Simulation summary

r2SCAN+SOC run on cubic La₂Au in Fm-3m finished: ΔHf = -0.50 eV per atom
r2SCAN run on tetragonal LiZn₂AlSe₄ in I-42m finished: ΔHf = -1.05 eV per atom
HSE06 run on rhombohedral YNi₄GaAl₂ in R-3m finished: ΔHf = -0.56 eV per atom
r2SCAN+rVV10 run on C6H10O in P212121 finished: ΔHf = -0.24 eV per atom
r2SCAN run on Ba2Zn3AlSn4 in P-4m2 finished: ΔHf = -0.45 eV per atom
BLYP run on 9R perovskite barium metasilicate finished: ΔHf = -2.86 eV per atom [lab value: BaSiO3 (P212121): formation enthalpy -3.33 eV/atom]
r2SCAN+rVV10 run on monoclinic KLi₂(OH)₃ in P2₁/m finished: ΔHf = -1.63 eV per atom
PET-OMat-S (machine-learned potential) run on Pb2Cd3SnS6 in P3m1 finished: ΔHf = -0.49 eV per atom
r2SCAN run on LiPdGe in P63/mmc finished: ΔHf = -0.51 eV per atom
r2SCAN+rVV10 run on triclinic C₉H₃BCl₄F₂N₂ in P-1 finished: ΔHf = -0.46 eV per atom
r2SCAN run on monoclinic HfZrNiSi₂ in C2/m finished: ΔHf = -0.93 eV per atom
vdW-DF-cx run on hexagonal VTe₂ (vanadium ditelluride) in P-6m2 (remark: doubtful: it includes the strain energy of another functional's geometry) finished: ΔHf = -0.28 eV per atom